Calculations on tetragonal TiRu2Ge (space group #123) with DFT (PBEsol) (remark: doubtful: the result may have an error that comes from the set-up or the analysis) yield a C_P(T = 300 K) of 93.00 J/(mol K) and an entropy at 298.15 K of 110.28 J/(mol K).
Calculations on tetragonal LaMn2Ge2 (space group #139) with r2SCAN meta-GGA yield a crystal density (300 K) of 6.55 g/cm3, a static bulk modulus of 78 GPa, a bulk modulus at 0 K of 77 GPa, a bulk modulus at room temperature of 75 GPa, a C_p(300 K) of 122.0 J/(mol K) and a mass-specific heat capacity at room temperature of 0.310 kJ/(kg K).